Computed values

Formula  Symmetry  Case  Theory  Remark  Result
SnBaLiNa  F-43m  -  DFT-r2SCAN  -  ωp 1.19 eV; vF,rms 4.56 ×10⁵ m/s; ρλ 162 ×10⁻¹⁶ Ω m²
ordered Hf0.5Zr0.5O2  Pc  defect pair of a La-for-Zr substitution and a Si-for-Hf substitution, ordered alloy phase  DFT-r2SCAN  the host may rearrange around La_Zr–Si_Hf(+1)  pair binding energy for (La_Zr-Si_Hf)^+ formed from La_Zr^0 + Si_Hf^+ (energy cost of separating the pair) 0.97 eV
Ruddlesden–Popper In2La2BaO7  -  Y-for-Ba substitution  DFT-HSE06  -  charge-state transition level (+/-) referenced to the VBM 3.90 eV; charge-state transition level (+/-) under the CBM 0.18 eV
CuPt4La  P-6m2  -  DFT-r2SCAN  -  bare Drude plasma energy 3.34 eV; lowest unscreened intraband plasma energy over electric-field directions 3.01 eV; lowest plasmon energy ħω_pl 6.28 eV; quasi-static Q_LSPR (−ε1/ε2) at 633 nm 0.14; percentage of solar radiation absorbed by an opaque slab 39 %; T_lum (film thickness 10 nm) 21 %
ordered Ga0.25Al1.75O3  R-3  vacant Ga site  r²SCAN with HSE06 band edges  -  300 K emission peak width (FWHM) for capture of a CBM electron by the -2 charge state 0.85 eV
FeW3B4  Pmm2  -  DFT-r2SCAN  -  density of states at the Fermi level 0.25 per eV per atom
GaNb3Si  Cmmm  (210) facet  DFT-r2SCAN  -  surface energy 2.49 J m⁻²
Ga5Co6Hf  Cmmm  -  DFT-r2SCAN  -  4p-projected electron count per Ga site in the occupied bands 2.4; centroid of the occupied Ga 4p PDOS (EF = 0) -4.34 eV
SrBa2O3  Immm  -  BEEF-vdW  -  lowest ω_opt(Γ) (< 0 if imaginary) 71.34 cm^-1
PdAuBi4  I4/mcm  -  r²SCAN+rVV10  -  mean atomic volume 25.4 Å³/atom
Ti2Sc2N3  C2/m  -  DFT-r2SCAN  -  avg. Bader vol. (Sc) 9.8 Å3; avg. Bader vol. (Ti) 12.7 Å3; avg. Bader vol. (N) 13.0 Å3
HgP4  P-3m1  -  DFT-HSE06  -  theoretical band gap Eg 0.74 eV
Zr3SeS5  R3  under biaxial strain of -0.5% in the (0001) plane  PET-OMAD-S+D3(BJ) (machine-learned potential)  without LO-TO splitting  highest Γ-point phonon frequency 340 cm^-1
MgxZn1−xO (x = 0.125)/CdxZn1−xO (x = 0.0625) grown on GaN(0001)  -  -  HSE06+SOC  this method failed a lab check: barrier for holes  barrier height for holes going from Mg0.125Zn0.875O to Cd0.0625Zn0.9375O -0.129 eV
BaMn2Sb2  I4/mmm  -  DFT-r2SCAN  -  site-averaged Mn spin moment (incl. induced contributions) 4.59 Bohr magnetons
PuSc2Na3Se6  C2/m  -  DFT-r2SCAN  -  formation energy -1.82 eV atom⁻¹
kesterite-type SnZnCu2Se4  -  under biaxial strain of +1% in the (100) plane  DFT-r2SCAN  -  lowest ω_opt(Γ) (< 0 if imaginary) 61.76 cm^-1
Gd2GeO5  C2/c  T = 300 K  DFT-r2SCAN  -  lattice thermal conductivity κL of an individual 100 nm crystallite along the a axis 1.9 W m⁻¹ K⁻¹; b-axis lattice thermal conductivity of a single 100 nm grain 2.0 W m⁻¹ K⁻¹; intragrain lattice thermal conductivity along c for a grain size of 100 nm 2.0 W m⁻¹ K⁻¹
Sn2Pt2Sr  P2_1/m  -  DFT-r2SCAN  -  density of states at the Fermi level 0.39 per eV per atom
MnIr5  Cmmm  -  PET-OMat-S (machine-learned potential)  -  lowest ω_opt(Γ) (< 0 if imaginary) 105.7 cm^-1
TiMo2Si3  Amm2  -  DFT-PBEsol  -  mean density of states in a window of roughly ±0.2 eV centred on EF 0.162 states/eV per atom
NaGe6As6  C2/m  -  DFT-r2SCAN  -  Ge 4s partial density of states at the Fermi level per eV per Ge atom 0.17; Ge 4p partial density of states at the Fermi level per eV per Ge atom 0.15; As 4s partial density of states at the Fermi level per eV per As atom 0.045; As 4p partial density of states at the Fermi level per eV per As atom 0.28
thortveitite-type Mg2As2O7  -  holes in the valence band  HSE06+SOC  -  largest ratio of power factor to scattering time at 300 K 13 ×10¹⁰ W/(m K² s); largest ratio of power factor to scattering time at 600 K 25 ×10¹⁰ W/(m K² s); largest ratio of power factor to scattering time at 900 K 29 ×10¹⁰ W/(m K² s)
BiY4O4Te  P4/mmm  -  DFT-r2SCAN  -  mean atomic volume 19.7 Å³/atom